Calculated properties

1. AgHg2GaS4 (Pmn21): r2SCAN (remark: doubtful) unit cell volume (Z = 2) 380.5 Å³, volume per atom 23.78 Å³
2. tetragonal LaSc$_{2}$Ga$_{3}$ (P4/mmm): HISS unit cell volume (6 atoms) 127.0 Å³, volume per atom 21.17 Å³
3. In4SbAs5 (Imm2): SevenNet-l3i5 (machine-learned potential) unit cell volume (20 atoms) 612.7 Å³, volume per atom 30.64 Å³
4. tetragonal AgIn$_{3}$As$_{2}$Te$_{2}$ (P-4m2): r2SCAN unit cell volume 249.4 Å³, number of atoms in the cell 8, volume per atom 31.17 Å³
5. elpasolite Cs$_{2}$AgSbCl$_{6}$: SevenNet-0 (machine-learned potential) unit cell volume (40 atoms) 1282 Å³
6. orthorhombic AlCu (Cmmm): HISS unit cell volume 180.8 Å³, number of atoms in the cell 12, volume per atom 15.07 Å³
7. tetragonal HfZrPdZn (P4mm): r²SCAN+SOC unit cell volume (4 atoms) 72.85 Å³, volume per atom 18.21 Å³
8. KNiAs (Pnma): r2SCAN unit cell volume (12 atoms) 303.6 Å³
9. wurtzite GaSb (P63mc): PBEsol+D3(BJ) unit cell volume (Z = 2) 112.4 Å³
10. trigonal Mg$_{2}$CdHg$_{3}$O$_{6}$ (P3m1): PBE unit cell volume (Z = 1) 155.4 Å³
11. hexagonal La$_{3}$HfSb$_{5}$ (P6$_{3}$/mcm): r2SCAN unit cell volume 517.9 Å³, number of formula units Z 2
12. trigonal Al$_{6}$P$_{5}$N (P31m): LAK unit cell volume (Z = 1) 223.0 Å³